Calculated properties

## Ba₃Ge₂B₆O₁₆ [P1̄, No. 2]
r²SCAN results
conventional cell volume: 321.3 Å³
number of formula units Z: 1

## W₄Mo₅ [I4/mmm, No. 139]
r²SCAN results
conventional cell volume: 283.6 Å³
number of formula units Z: 2

## AgBiO₂ [P2₁/m, No. 11]
optB86b-vdW results
conventional cell volume (Z = 2): 142.8 Å³

## Li8TaO6 [R-3]
PET-OMat-S (machine-learned potential) results
conventional cell volume (hexagonal axes, 45 atoms): 398.5 Å³

## HfPdCuSi₂ [I4̄m2, No. 119]
optB88-vdW results
conventional cell volume: 151.2 Å³
number of formula units Z: 2

## Ca3PbS4 [P21/m]
r²SCAN results
conventional cell volume (16 atoms): 385.6 Å³

## Sr₅Sb₄O₁₅ [P3̄m1, No. 164]
MACE-MPA-0 (machine-learned potential) results
conventional cell volume (24 atoms): 334.0 Å³
volume per atom: 13.92 Å³

## SnGe₃ [Cm, No. 8]
MACE-MPA-0 (machine-learned potential) results
conventional cell volume (8 atoms): 209.5 Å³